Cu8Ge (I4/mmm)
functional: fully quasi-harmonic phonons in HSE06 (with r2SCAN's k-mesh correction)
mean linear thermal expansion at 300 K in the full quasi-harmonic approximation by HSE06: 21.9 10⁻⁶/K

Al8HfIr16Sc7 (Fm-3m)
functional: fully quasi-harmonic phonons in HSE06 (with r2SCAN's k-mesh correction)
mean linear thermal expansion at 300 K in the full quasi-harmonic approximation by HSE06: 7.3 10⁻⁶/K